Calculated properties

* Al₂Si₂O₇ in C2/c, no. 15, Siᵢ center: DD-RSH-CAM transition level above valence band (+4/+2) 4.51 eV, transition level below conduction band (+4/+2) 5.19 eV, transition level above valence band (+2/0) 6.32 eV, transition level below conduction band (+2/0) 3.37 eV, transition level above valence band (0/-1) 6.93 eV, transition level below conduction band (0/-1) 2.76 eV
* rhombohedral Bi₂Se₃ (0001)/trigonal BaMg₂Sb₂ (0001): r2SCAN+rVV10 work of separation 0.421 J/m², shortest distance across 2.84 Å, interface dipole 0.426 eV
* Ca3Pt4Al7 in C2/m: r2SCAN meta-GGA resistivity times mean free path along worst axis 36.3 ×10⁻¹⁶ Ω m²
* zinc iron chromium oxide Zn₂Fe₃CrO₈ in R3̄m, no. 166: r2SCAN+U mean phonon frequency (Zn) 186 cm-1, mean phonon frequency (Fe) 250 cm-1, mean phonon frequency (Cr) 308 cm-1, mean phonon frequency (O) 456 cm-1